compound & symmetry & system & method & remark & result \\
\hline
hexagonal CdSe (11-20)/monoclinic BiVO4 (010) heterostructure & - & - & r²SCAN+rVV10 with HSE06 band edges & - & valence band discontinuity ΔE_v (positive if higher in CdSe) 1.38 eV \\
Sr2GaIrO6 & C2/m & - & DFT (r2SCAN) & - & mass per unit volume 7.43 g/cm3 \\
ZrAsF & #7 & - & r²SCAN+rVV10 & - & energy relative to the most stable decomposition products 63 meV/atom; DOS at E_F 0.16 per eV per atom \\
TlNO3 & R3m & - & LC-ωPBE & - & calculated smallest valence-to-conduction band gap at the same k-point 9.806 eV \\
ScTaO4 & #30 & Mg_Sc & r²SCAN with HSE06 band edges & further charges may be stable & full width at half maximum of the emission band at 300 K for electron capture at charge 0 0.72 eV \\
Fd-3m Gd2Ti2O7(110) on Fm-3m PbS(110) & - & - & r²SCAN+rVV10 with HSE06 band edges & 4f levels left out & valence band discontinuity ΔE_v (positive if higher in Gd2Ti2O7) -3.88 eV \\
Sr5SeS4 & C2/m & interstitial S & r²SCAN+rVV10 with HSE06 band edges & - & transition level ε(2+/+) measured from the VBM 0.23 eV; transition level ε(2+/+) measured down from the CBM 3.06 eV; transition level ε(+/0) measured from the VBM 0.28 eV; donor ionization energy (+/0) 3.01 eV; transition level ε(0/2-) measured from the VBM 3.02 eV; transition level ε(0/2-) measured down from the CBM 0.27 eV \\
Ca2ScTaN4 & #10 & - & DFT (r2SCAN) & - & ΔE_f -1.6 eV atom⁻¹ \\
FeAs3O9 & #9 & - & hybrid DFT (HSE06) & - & magnitude of the largest Fe magnetic moment within atomic spheres 4.10 μB \\
Sr2PdAu3As4 & #115 & - & DFT (r2SCAN) & - & absorptive part of the interband relative permittivity at 3 eV 9.3; absorptive part of the interband relative permittivity at 5 eV 7.1 \\
NiPSiO & #26 & constrained to the MnPSiO lattice & PBEsol+DMFT & - & largest screened d-shell local moment in the paramagnetic phase 0.691 μB; largest instantaneous d-shell magnetic moment 1.030 μB; mass enhancement m*/m 4.317 \\
VSe2 & - & free-standing 2D crystal & DFT (LDA) & doubtful: the moment doesn't fit the electron count, so bands are partly filled on this k-mesh & max. atomic spin moment m_s 1.021 μB \\